hexagonal MoTe2 (0001)/SiSe2 (010) interface
functional: r2SCAN+rVV10
work of separation: 0.21 J/m²
shortest distance across: 3.87 Å
interface dipole: 0.12 eV

RhPt3In (space group Cmcm, orthorhombic)
functional: r²SCAN
calculated band gap with spin-orbit coupling: 0.00 eV

Er(OH)Se (space group P21/m, monoclinic)
functional: r2SCAN+rVV10
formation energy: -2.2 eV/atom

LuPt2Ni (space group P4/mmm, tetragonal)
functional: WC
density of states within about 0.2 eV of the Fermi level: 0.783 states/eV per atom
mean Fermi velocity: 3.054 10⁵ m/s
spin polarisation near the Fermi level: -29.61 %
largest spin moment on one atom: 0.303 μB

Ca2LaAgTe4 (space group P2/m)
functional: r2SCAN+rVV10
electron density of states mass: 0.80 m_e
effective density of conduction states at 300 K: 1.8e+19 per cm³
distance to the next conduction band: 1.31 eV
hole mass: 0.76 m_e
hole density of states mass: 1.5 m_e
effective density of valence states at 300 K: 4.8e+19 per cm³

Gd2CBr (space group P63/mmc)
functional: r²SCAN
field gradient Vzz (Br): 9.26 ×10²¹ V/m²
field gradient's asymmetry (Br): 0.00
quadrupole coupling size (Br): 69.1 MHz
highest NQR line (Br): 34.6 MHz

SrAg2ThBr8 (space group P-1, triclinic)
functional: r2SCAN+rVV10
volume: 33 Å³/atom

CsPuF5 (space group C2/c)
functional: r²SCAN
electron density of states mass: 14 m_e
effective density of conduction states at 300 K: 1.3e+21 per cm³
distance to the next conduction band of its spin: 0.00 eV
distance to the conduction bottom of the other spin: 1.02 eV
hole mass: 45 m_e
hole density of states mass: 14 m_e

SnSi5N8 (space group Pm, monoclinic), under +6.75% shear between [010] and [001]
functional: HSE
calculated smallest direct gap: 4.797 eV
median energy of the optical transitions: 11.09 eV
energy relative to the unstrained cell: 14.70 meV/atom
shear stress: 6.189 GPa

NbW8 (space group R-3)
functional: r²SCAN
shear modulus: 147 GPa
Young's modulus: 378 GPa

O3-NaCoO2
functional: GGA-PBEsol
lowest optical phonon at the zone centre (negative if imaginary): 197.7 cm⁻¹

Fe12V5O26(PO4) (space group C2, monoclinic)
functional: r2SCAN+U
lead of parallel spins over the best other order: -69 meV per magnetic atom